## Ba3 Cu6 La1 O14 Y2 (Fmm2, orthorhombic)
HSE06 results
maximum magnitude of the atomic-sphere moment μ(Cu): 0.68 μ_B

## CaYCu (I4mm)
r²SCAN results
net spin moment: 0.14 μB per atom

## V3C2H (R-3m, rhombohedral)
PBEsol results
net spin moment: 0.00 μB per atom

## Al1 Ga1 La1 Pt2 (P4/nmm, tetragonal)
r²SCAN results
average volume of lanthanum atoms by Bader partitioning: 21.1 Å³
average volume of platinum atoms by Bader partitioning: 27.4 Å³
average volume of gallium atoms by Bader partitioning: 13.9 Å³
average volume of aluminum atoms by Bader partitioning: 7.5 Å³

## ordered Ga0.8Al0.2Sb (R3m, rhombohedral), antisite antimony on the aluminum sublattice
r2SCAN+rVV10 with HSE06 band edges results
remark: further charges may be stable
number of unpaired spins in charge state +2: 0.00
number of unpaired spins in charge state +1: 1
number of unpaired spins in charge state 0: 0.00

## Cs3 O4 Pt1 (I4/mmm, tetragonal)
r2SCAN + SOC results
magnetic anisotropy constant K: 14.6 MJ/m³
MCA energy: 17 meV per magnetic atom

## Cd2 K2 O1 Se2 (C2/m, monoclinic)
GW (G0W0@r2SCAN) results
calculated energy band gap: 2.61 eV

## Cd1 Mg5 O6 (C2/m, monoclinic)
r²SCAN results
ion-clamped dielectric constant: 3.35
lattice contribution to the permittivity ε_latt: 9.28
refractive index: 1.83
Δn: 0.005
sub-gap reflectivity R: 0.086
electronic polarizability: 12.6 Å³ per formula unit